Simulation summary

| formula | symmetry | theory | result |
|---|---|---|---|
| C₁₇H₁₆N₂O | P1 | hybrid DFT (HSE06) | theoretical electronic band gap 4.86 eV |
| P2/c Lu2WO6(001) on P21/m ZrS3(001) | - | r²SCAN+rVV10 | W_sep 0.38 J m-2; shortest interfacial contact distance 2.81 Å; interface dipole potential 0.41 eV |
| SrCaPd5Ge2 | P4/mmm | DFT (r2SCAN) | L* 79; CIE a* 0.00; CIELAB yellow-blue coordinate b* 1; chroma C* 1 |
| C₁₀H₉N₃O₂S | P1̄ | r²SCAN+rVV10 | number of electrons in occupied 2p states per C atom 2.8; VBM-referenced center of mass of the occupied C 2p partial DOS -4.87 eV; number of electrons in occupied 1s states per H atom 0.7; VBM-referenced center of mass of the occupied H 1s partial DOS -5.93 eV; number of electrons in occupied 2p states per O atom 4.8; VBM-referenced center of mass of the occupied O 2p partial DOS -3.51 eV |